Simulation summary

B2 TiOs by r2SCAN → total magnetic moment per formula unit 0.00 μB
Zr$_{3}$Co$_{4}$As$_{4}$ (Pm) by r2SCAN → total magnetic moment per formula unit 0.00 μB
K2C3O7 (C2) by PBEsol → total magnetic moment per formula unit 0.00 μB
Pt$_{4}$Ag$_{6}$F (P2/m) by PBEsol → total magnetic moment per formula unit 0.00 μB
beta-MnB by RPBE → total magnetic moment per formula unit 1.9 μB
Gd$_{3}$ZrBi$_{5}$ (P6$_{3}$/mcm) by PBE+U (remark: another spin order may be lower) → total magnetic moment per formula unit 7.07 μB
Zn3Al2S6 (R3) by r2SCAN → total magnetic moment per formula unit 0.00 μB
Fe$_{2}$TeF$_{4}$ (I4/mmm) by r2SCAN+U → total magnetic moment per formula unit 0.00 μB
Na$_{2}$MnGeF$_{6}$ (R3) by r2SCAN+U → total magnetic moment per formula unit 5.0 μB
Ta$_{5}$Fe (P4/mmm) by mBEEF (remark: other calculations of this phase find no net moment) → total magnetic moment per formula unit 0.58 μB
RbCuMn$_{3}$S$_{4}$ (P2/m) by r2SCAN → total magnetic moment per formula unit 0.00 μB
K$_{2}$VW$_{5}$O$_{18}$ (Cmmm) by r2SCAN (remark: another spin order may be lower) → total magnetic moment per formula unit 0.83 μB
Na$_{2}$O (P4/nmm) by r2SCAN → total magnetic moment per formula unit 0.00 μB
Mn$_{2}$AlPN$_{4}$ (I$\bar{4}$) by r2SCAN → total magnetic moment per formula unit 0.00 μB
FeCo$_{2}$AlC (P4/mmm) by HSE06 (remark: doubtful: the run may have ended in a false, metastable or unconverged electronic or spin state; other calculations of this phase find no net moment) → total magnetic moment per formula unit 4.79 μB
FeCoPtNi (Pmmm) by LDA → total magnetic moment per formula unit 5.40 μB
Sc$_{4}$Mg$_{3}$Sn (R$\bar{3}$m) by r2SCAN → total magnetic moment per formula unit 0.00 μB
Zr$_{4}$Ru$_{2}$In$_{5}$ (P2/m) by r2SCAN → total magnetic moment per formula unit 0.00 μB
La$_{4}$Au$_{9}$Ga$_{24}$ (C2/m) by PBEsol → total magnetic moment per formula unit 0.00 μB
YScS$_{2}$ (R$\bar{3}$m) by PBEsol → total magnetic moment per formula unit 0.00 μB
Ti$_{3}$Ta$_{2}$V$_{4}$WO$_{20}$ (Cmmm) by r2SCAN+U → total magnetic moment per formula unit 0.00 μB
BaB$_{3}$C$_{12}$N$_{3}$H (P$\bar{6}$) by r2SCAN → total magnetic moment per formula unit 0.00 μB
rhombohedral BiI$_{3}$ by r2SCAN+rVV10 → total magnetic moment per formula unit 0.00 μB
Au$_{2}$O$_{3}$Se$_{3}$S (P2$_{1}$/m) by r2SCAN+rVV10 → total magnetic moment per formula unit 0.00 μB